Computed values

* CaSi₂B₂O₈ [P-3], temperature: 300, mass of: Si, mass: 72.6: Boltzmann equation in PET-MAD, on a structure that the potential relaxed and DFT didn't, with Si's mass set to 72.6 MLIP-BTE ⟨κ_l⟩ at room temperature with one element assigned a different mass 13.00 W/m-K, largest principal value of the MLIP-BTE lattice thermal conductivity tensor at room temperature after mass substitution on one element 15.68 W/m-K, smallest eigenvalue of κ_lat (MLIP, phonon BTE, T = 300 K, one element's mass altered) 7.63 W/m-K, ratio of maximum to minimum directional lattice thermal conductivity at room temperature from the Boltzmann transport equation with a machine learning potential and a modified atomic mass for one element 2.06, MLIP-BTE mean phonon thermal conductivity κ_ph at room temperature with no isotopic disorder and the atomic mass of one element replaced 13.18 W/m-K, phonon ⟨Γ/ω⟩ at room temperature (MLIP, BTE, modified mass for one element) 0.96 %